La1 Re3 Si2 (space group P6/mmm) | PET-OMAD-S (machine-learned potential) | conventional cell volume 101.6 Å³ | number of atoms in the cell 6